Formula; Symmetry; Theory; Result
monoclinic Al5AsInN5; Cm; DFT-PBEsol; "cell volume (Z = 2) 307.4 Å³; volume per atom 12.81 Å³"
AgBSe2; P-1; rVV10; "cell volume 197.0 Å³; number of atoms in the cell 8"
triclinic disodium diselenide; P-1; BEEF-vdW; "cell volume (4 atoms) 117.1 Å³; volume per atom 29.29 Å³"
hexagonal Y-Ni-Cu compound Y2Ni3Cu; P63/mmc; DFT-PBEsol; cell volume (Z = 2) 181.2 Å³
rhombohedral sodium metathioantimonite; R-3m; DFT-PBEsol; "cell volume (hexagonal axes, Z = 3) 268.1 Å³; volume per atom 22.34 Å³"
orthorhombic lead zirconate titanate 50/50; Pmm2; SevenNet-l3i5 (machine-learned potential); cell volume (10 atoms) 144.7 Å³
monoclinic Br2Pb3S2; C2/m; MACE-MPA-0 (machine-learned potential); "cell volume 489.3 Å³; number of atoms in the cell 14"
NbCrCN; P3m1; MACE-MPA-0 (machine-learned potential); "cell volume 38.80 Å³; number of atoms in the cell 4; volume per atom 9.700 Å³"
cubic CuPbH3 (copper lead hydride); Pm-3m; DFT-PBE; "cell volume (Z = 1) 54.02 Å³; volume per atom 10.80 Å³"
orthorhombic O6Si2Zr; C222; PET-MAD-S 1.6 (machine-learned potential); "cell volume 306.4 Å³; number of formula units Z 2"
In3Al4As4Bi3; R3m; SevenNet-0 (machine-learned potential); "cell volume (hexagonal axes) 1264 Å³; number of formula units Z 3"
rhombohedral Zr5O8 (zirconium oxide); R-3m; DFT-r2SCAN; "cell volume (hexagonal axes) 521.3 Å³; number of formula units Z 3"
orthorhombic B2BaF10Sr; Imm2; DFT-PBEsol; "cell volume 361.7 Å³; number of formula units Z 2; volume per atom 12.92 Å³"
cubic cobalt(II,III) sulfide; Fd-3m; rev-vdW-DF2; cell volume (Z = 8) 793.0 Å³
monoclinic Hf5ZrGa2N2 (hafnium zirconium gallium nitride); Cm; DFT-PBE; "cell volume 335.4 Å³; number of formula units Z 2; volume per atom 16.77 Å³"
SrAu2O4; I41/a; DFT-r2SCAN; "cell volume 393.1 Å³; number of atoms in the cell 28"
monoclinic Tl2HfI6 (thallium hafnium iodide); P21/c; r²SCAN+rVV10; "cell volume (Z = 2) 707.0 Å³; volume per atom 39.28 Å³"
cubic Nb-Ga compound NbGa12; Im-3; PET-OMat-S (machine-learned potential); "cell volume 467.0 Å³; number of atoms in the cell 26"
hexagonal NbMoN2 (niobium molybdenum nitride); P63/mmc; DFT-PBE; "cell volume (Z = 2) 83.72 Å³; volume per atom 10.47 Å³"
trigonal Gd-Ag-In compound Gd3Ag2In; P-3m1; DFT-r2SCAN; "cell volume (Z = 1) 152.0 Å³; volume per atom 25.33 Å³"
L12 Au3Pd; -; PBE0; "cell volume 67.68 Å³; number of atoms in the cell 4"
tetragonal Ni-Pd-Au-Zn compound NiPdAuZn3; I4/mmm; PET-OMAD-S (machine-learned potential); "cell volume (Z = 4) 322.7 Å³; volume per atom 13.45 Å³"
tetragonal La-Ru-Pt-Al compound La2RuPt3Al4; P-4m2; DFT-r2SCAN; "cell volume (10 atoms) 192.8 Å³; volume per atom 19.28 Å³"
α-AuTi; -; DFT-r2SCAN; cell volume (4 atoms) 67.31 Å³
monoclinic La6N4OS; C2/m; MACE-MPA-0 (machine-learned potential); cell volume (Z = 2) 466.2 Å³
cubic ferric fluoride; P4332; r²SCAN+U; "cell volume 239.2 Å³; number of formula units Z 4; volume per atom 14.95 Å³"
tetragonal BaAg2O2 (barium silver oxide); I41/amd; DFT-r2SCAN; "cell volume 370.6 Å³; number of atoms in the cell 20; volume per atom 18.53 Å³"
rhombohedral diindium trioxide; R-3m; PET-OMAD-S (machine-learned potential); "cell volume (hexagonal axes) 396.6 Å³; number of atoms in the cell 15"
orthorhombic SrCa2WN4 (strontium calcium tungsten nitride); Pbca; DFT-HSE06; cell volume (Z = 8) 1068 Å³
Ti2Ta; P6/mmm; r²SCAN+rVV10; "cell volume 52.50 Å³; number of formula units Z 1; volume per atom 17.50 Å³"
monoclinic Sr4TaP (strontium tantalum phosphide); P21/m; DFT-r2SCAN; "cell volume 1991 Å³; number of atoms in the cell 48"
cubic Au-Zn compound AuZn; Fd-3m; DFT-PBE; "cell volume (Z = 8) 264.3 Å³; volume per atom 16.52 Å³"